Simulation summary

- Zr2WN3 in P-3m1: LDA cell volume V (6 atoms) 65.63 Å³
- Na2BaSrB2O6 in Cm: PET-OMAD-S (machine-learned potential) unit cell volume 307.3 Å³, number of atoms in the cell 24
- Hf3SnO8 in I-42m: r2SCAN unit cell volume (24 atoms) 267.8 Å³, volume per atom 11.16 Å³
- SrLa2Zn3 in P4/mmm: PBEsol unit cell volume (6 atoms) 156.5 Å³
- Y3InN2 in P6_3/mmc: r2SCAN volume of the unit cell 227.4 Å³, number of formula units Z 2, volume per atom 18.95 Å³
- MoAs in I41md: HSE06 volume of the conventional unit cell 126.6 Å³, number of atoms in the cell 8
- KHgScO3 in P-1: r2SCAN conventional cell volume (12 atoms) 188.6 Å³
- Hg2Al7InSb8Te2 in Pm: r2SCAN unit cell volume 621.9 Å³, number of formula units Z 1
- InGe3O6H3 in R3m: PBEsol volume of the conventional unit cell (hexagonal axes, 39 atoms) 537.3 Å³, volume per atom 13.78 Å³
- BaSrHf2O6 in P4/mmm: PBEsol unit cell volume 140.4 Å³, number of atoms in the cell 10
- KCuZrS3 in Cmcm: LDA cell volume V 475.2 Å³, number of formula units Z 4
- cubic Mg2Ge: revTPSS volume of the unit cell 259.9 Å³, number of formula units Z 4
- TiWS2Te2 in P-6m2: rVV10 unit-cell volume (6 atoms) 136.3 Å³
- Al4BP5 in R3m: HSE06 cell volume (hexagonal axes) 563.1 Å³, number of formula units Z 3
- Rh6CuNiAl4 in I4/mmm: PET-OMat-S (machine-learned potential) conventional cell volume 319.9 Å³, number of atoms in the cell 24, volume per atom 13.33 Å³
- La2Ni4AuSi3 in P-4m2: SevenNet-l3i5 (machine-learned potential) cell volume 166.4 Å³, number of formula units Z 1
- Zr5Ge4 in P2_1/c: r2SCAN unit cell volume 347.8 Å³, number of atoms in the cell 18, volume per atom 19.32 Å³
- ordered InAs0.8Sb0.2 in Imm2: PET-OMAD-S (machine-learned potential) unit cell volume (20 atoms) 588.7 Å³
- In4Al2As5Sb in P1: r2SCAN unit-cell volume 330.3 Å³, number of formula units Z 1
- Ba2Mg2Ga in C2/c: SevenNet-0 (machine-learned potential) unit cell volume (20 atoms) 706.5 Å³
- ErSF in P4/nmm: r2SCAN volume of the unit cell (6 atoms) 93.90 Å³
- Pb2TeSe4S2 in C2: rVV10 volume of the conventional unit cell (Z = 2) 499.2 Å³, volume per atom 27.73 Å³
- rock-salt InP: PET-OMAD-S (machine-learned potential) cell volume V 162.9 Å³, number of formula units Z 4, volume per atom 20.36 Å³
- Pd5Au2Zn in I4/mmm: r2SCAN conventional cell volume 245.4 Å³, number of formula units Z 2
- K3WS4 in I-43m: r2SCAN cell volume (Z = 2) 455.7 Å³
- InGaAl2N4 in P-42m: r2SCAN unit cell volume (8 atoms) 94.69 Å³
- 6H-CdI2 in P3m1: LDA cell volume 303.0 Å³, number of formula units Z 3
- ScRuPtZn in Pmmm: r2SCAN conventional cell volume (4 atoms) 60.40 Å³, volume per atom 15.10 Å³
- Ba3SrCu4O8 in Cm: r2SCAN cell volume (32 atoms) 511.3 Å³, volume per atom 15.98 Å³
- CoNi3SiGe3 in Pm: MACE-MPA-0 (machine-learned potential) unit-cell volume 105.0 Å³, number of atoms in the cell 8, volume per atom 13.13 Å³
- LaAsTe in Pnma: PET-OMat-S+D3(BJ) (machine-learned potential) unit cell volume 331.9 Å³, number of atoms in the cell 12
- B4PBiSb2 in R3m: r2SCAN cell volume (hexagonal axes, 24 atoms) 409.7 Å³